| compound | symmetry | functional | result |
|---|---|---|---|
| SnSiAs2S2 | P1 | rev-vdW-DF2 | volume of the conventional unit cell 150.0 Å³; number of formula units Z 1 |
| LuCuSi | P63/mmc | HSE12s+SOC | cell volume V (Z = 2) 106.9 Å³; volume per atom 17.81 Å³ |
| Ag3Zn8 | C2/m | DFT (PBEsol) | cell volume 320.3 Å³; number of formula units Z 2; volume per atom 14.56 Å³ |
| Rb2SBr4 | I4/mmm | PBEsol+D3 | unit cell volume 500.2 Å³; number of formula units Z 2 |
| BeZn2OTe2 | P6_3mc | MACE-MPA-0 (machine-learned potential) | cell volume V (12 atoms) 258.1 Å³; volume per atom 21.51 Å³ |
| LaYO3 | P-6m2 | WC | unit-cell volume (5 atoms) 101.2 Å³ |
| CsNa(ClO4)2 | R3m | hybrid DFT (HSE06) | conventional cell volume (hexagonal axes) 633.2 Å³; number of formula units Z 3; volume per atom 17.59 Å³ |
| YFCl2 | C2/c | PET-MAD-S 1.6 (machine-learned potential) | volume of the conventional unit cell 328.3 Å³; number of formula units Z 4 |
| W6GeSi | Pm-3 | rMS-RPBEl | unit cell volume 120.3 Å³; number of formula units Z 1 |
| Lu2PdSi3 | Pmma | DFT (r2SCAN) | cell volume (Z = 2) 220.1 Å³ |
| Zr2PdZn6 | P-3m1 | DFT (r2SCAN) | volume of the conventional unit cell 144.2 Å³; number of formula units Z 1 |
| ThCr2Si2-type ScCo2Si2 | - | PET-OMat-S (machine-learned potential) | unit cell volume (10 atoms) 136.6 Å³ |
| KReO4 | I4_1/a | DFT (r2SCAN) | volume of the unit cell (Z = 4) 406.1 Å³; volume per atom 16.92 Å³ |
| Ag2In2SnSb | P-4m2 | HISS | volume of the unit cell 150.2 Å³; number of atoms in the cell 6 |
| Rb2ZnNiCl6 | P-3m1 | DFT (PBEsol) | unit cell volume 244.3 Å³; number of atoms in the cell 10 |
| SrYIn | Pnma | DFT (r2SCAN) | volume of the conventional unit cell 412.3 Å³; number of formula units Z 4 |